First-principles data

crystal & symmetry & case & theory & remark & result & experiment \\
\hline
monoclinic ordered Na$_{0.4}$K$_{0.6}$Br & C2/m, #12 & on the lattice of Na2Tl3Br5 & evGW0@r²SCAN & - & calculated E$_{gap}$ 7.16 eV & - \\
Mg4Au3Ga & P4/mmm & - & r2SCAN & - & Au-5d N(E$_F$) per eV per Au atom 0.051; Ga-4s N(E$_F$) per eV per Ga atom 0.095; Ga-4p N(E$_F$) per eV per Ga atom 0.42 & - \\
rhombohedral Te$_2$Se & R3m, #160 & valence-band holes & r²SCAN + spin-orbit coupling & The undoped crystal's own electrons and holes change the coefficient by 10 μV/K or more up to 10¹⁹ per cm³ at 600 K and up to 10²⁰ at 900 K, and the second set's often at heavier doping and lower temperature too. Those values, of which some even have their sign reversed, hang on the gap, and on giving electrons and holes the same relaxation time. r2SCAN usually makes a gap too narrow. HSE06 gives these bands a gap of 0.41 eV & Seebeck coefficient (1e+18 cm⁻³ doping, 300 K) 583 μV K⁻¹; Seebeck coefficient (1e+19 cm⁻³ doping, 300 K) 391 μV K⁻¹; Seebeck coefficient (1e+20 cm⁻³ doping, 300 K) 222 μV K⁻¹; Seebeck coefficient (1e+21 cm⁻³ doping, 300 K) 101 μV K⁻¹ & - \\
ZnAl$_2$Te$_4$(100) (I$\bar{4}$)/NbRuSb(100) (F$\bar{4}$3m) stack & - & - & r²SCAN+rVV10 & - & work of interfacial separation 1.24 J/m2; shortest interatomic distance across the interface 2.51 Å; interface dipole Δ 1.88 eV & - \\
monoclinic BaAg$_2$SiSe$_2$S$_2$ & C2, #5 & - & r²SCAN+rVV10 & - & modulus of elasticity in shear 18.5 GPa; modulus of elasticity 49.1 GPa; Poisson ratio 0.33; mass per unit volume 5.17 g/cm^3; bulk modulus of elasticity 43.5 GPa; A$_U$ 0.63 & - \\
cubic intermetallic NbVW$_2$ & Fm$\bar{3}$m, #225 & - & LDA & - & c$_{44}$ 67.71 GPa; Poisson's ratio (Hill) 0.356; v$_L$ (polycrystal) 5.167 km/s; v$_t$ (polycrystal) 2.444 km/s; Debye temperature from elastic constants 332.2 K & - \\
orthorhombic potassium zinc oxide K$_2$ZnO$_2$(211) surface & Ibam, #72 & - & r2SCAN & - & surface energy γ 0.48 J/m2 & - \\
orthorhombic zirconium oxide ZrO$_2$ & Pca2$_1$, #29 & substitutional carbon on the zirconium site & DD-RSH-CAM & - & triple donor level (3+/2+) above E$_v$ 1.51 eV; triple donor level (3+/2+) below E$_c$ 4.93 eV; double donor level (2+/+) above E$_v$ 1.61 eV; double donor level (2+/+) below E$_c$ 4.83 eV & - \\
tetragonal intermetallic Fe$_2$Rh$_5$Pd & I4/mmm, #139 & - & r2SCAN & - & mean atomic volume 13.6 Å3/atom & - \\
tetragonal intermetallic SrRhPtGa$_2$ & I$\bar{4}$m2, #119 & - & r2SCAN & - & plasma energy 4.38 eV; RMS Fermi velocity 6.12 ×10⁵ m/s; ρλ 17.1 ×10⁻¹⁶ Ω m²; ħω_p,min 3.80 eV; max. plasma freq. 5.36 eV; ρλ product along the best axis 12.8 ×10⁻¹⁶ Ω m² & - \\
trigonal actinium nickel aluminum oxide Ac$_3$NiAl$_2$O$_9$ & P$\bar{3}$m1, #164 & - & r2SCAN & - & Curie temperature 191 K; magnetic ordering temperature in the mean-field approximation 333 K; paramagnetic Curie–Weiss temperature 333 K; energy width of the spin-wave spectrum 264 meV & - \\
trigonal TiCr$_2$CN$_2$ & P3m1, #156 & - & PBEsol & - & v$_t$ (polycrystal) 5.781 km/s; Debye temperature from elastic constants 936.6 K & - \\
cubic gadolinium scandium oxide Gd$_3$ScO(100) surface & Pm$\bar{3}$m, #221 & outermost layer GdSc, subsurface Gd$_2$O & r2SCAN & - & workfunction 3.01 eV & - \\
orthorhombic thulium yttrium chromium oxide TmYCr$_2$O$_8$ & F222, #22 & - & r²SCAN+U shifted to the HSE06 gap & 4f levels left out & calculated absorption edge offset above E$_g$ 0.38 eV; photon energy hν at the 10 per micron onset of direct absorption 2.34 eV; direct optical absorption coefficient α at λ = 589 nm 0.00 per μm; ideal solar cell efficiency for a 0.5 μm thick absorber with direct absorption only 9.2 % & - \\
SbO(SO4) & P-1 & - & r2SCAN & - & modulus of elasticity in shear 29.2 GPa; modulus of elasticity 73.2 GPa; Poisson ratio 0.25; mass per unit volume 4.01 g/cm^3; bulk modulus of elasticity 36.1 GPa; A$_U$ 4.8 & - \\
β-LiAl & Fd-3m & - & r2SCAN & - & mean atomic volume 15.9 Å3/atom & - \\
HgV4Cl8 & C2/m & - & r²SCAN+U & - & V spin moment magnitude (with SOC) 2.49 Bohr magnetons & - \\
cubic NH$_4$F & P$\bar{4}$3m, #215 & - & r²SCAN+rVV10 shifted to the HSE06 gap & - & photon energy hν at the 10 per micron onset of direct absorption 9.47 eV; direct optical absorption coefficient α at λ = 589 nm 0.00 per μm; ideal solar cell efficiency for a 0.5 μm thick absorber with direct absorption only 0.0 % & - \\
monoclinic GeSiSe$_3$ & C2/m, #12 & germanium antisite on the silicon site & r²SCAN+rVV10 with HSE06 band edges & - & ZPL energy for hole capture by the -2 charge state 0.80 eV; classical energy barrier for hole capture by multiphonon emission at charge -2 0.09 eV & - \\
orthorhombic cadmium telluride CdTe & Pmmn, #59 & - & r²SCAN+rVV10 & - & calculated direct band gap with SOC 1.09 eV & CdTe (β, F-43m): band gap = 1.44 eV (300 K) \\
monoclinic Y$_4$Bi$_2$AsS & P2/m, #10 & - & r²SCAN+rVV10 & - & modulus of elasticity in shear 46.6 GPa; modulus of elasticity 115 GPa; Poisson ratio 0.24; mass per unit volume 6.84 g/cm^3; bulk modulus of elasticity 73.1 GPa; A$_U$ 0.81 & - \\
cubic ordered InAs$_{0.75}$P$_{0.25}$ & P$\bar{4}$3m, #215 & phosphorus monovacancy & r²SCAN+rVV10 with HSE06 band edges & further charges may be stable & transition level (+/−) above E$_v$ 0.64 eV; transition level (+/−) below E$_c$ 0.01 eV & - \\
Sr5(AsO4)3F & P63/m & (0001) surface, ending in half a plane of Sr over 3 O, from the bulk band edges & r2SCAN & - & VBM depth below vacuum 6.17 eV & - \\
tetragonal Li$_2$CN$_2$ & I4/mmm, #139 & conduction electrons & HSE06 + spin-orbit coupling & - & Seebeck coefficient (1e+18 cm⁻³ doping, 900 K) -631 μV K⁻¹; Seebeck coefficient (1e+19 cm⁻³ doping, 900 K) -433 μV K⁻¹; Seebeck coefficient (1e+20 cm⁻³ doping, 900 K) -242 μV K⁻¹; Seebeck coefficient (1e+21 cm⁻³ doping, 900 K) -91 μV K⁻¹ & - \\
Ta2AlC on c-BN(110) & - & - & r²SCAN with HSE06 band edges & this method failed its lab check & E$_c$ − E$_F$ at the interface 3.18 eV; E$_F$ − E$_v$ at the interface 2.60 eV & - \\
chalcopyrite BeGeAs$_2$ & - & germanium antisite on the arsenic site, in the growth that favours it most & r²SCAN with HSE06 band edges & - & midgap formation energy 0.62 eV & - \\
TaW2 & I4/mmm & - & r2SCAN & - & average net Bader charge per Ta atom 0.73 e; average net Bader charge per W atom -0.37 e & - \\
hexagonal KZnSF & P6$_3$mc, #186 & - & r2SCAN & - & E$_{hull}$ 27 meV/atom; cohesive energy E$_c$ 3.47 eV/atom; mass per unit volume 3.17 g/cm^3 & - \\
rhombohedral zinc beryllium sulfide Zn$_3$BeS$_4$ & R3m, #160 & - & r2SCAN & - & E$_{hull}$ 37 meV/atom; cohesive energy E$_c$ 3.51 eV/atom; mass per unit volume 3.78 g/cm^3 & - \\
tetragonal strontium copper platinum germanide SrCuPtGe$_2$(100) surface & I$\bar{4}$m2, #119 & 6.4 Å film & r2SCAN & - & workfunction 3.71 eV & - \\
tetragonal intermetallic CoIr$_5$Ga$_4$ & P4/mmm, #123 & - & r2SCAN & - & magnetization 0.23 T; P(E$_F$) -33 % & - \\
trigonal cesium chromium vanadium iodide CsCrVI$_6$ & P312, #149 & - & r²SCAN+U+rVV10 & - & hole effective density of states (Nv) at 300 K 7.2e+20 cm⁻³; separation of the two highest valence bands in the VBM spin channel 0.01 eV; energy separation between the spin-up and spin-down valence-band maxima 0.70 eV & - \\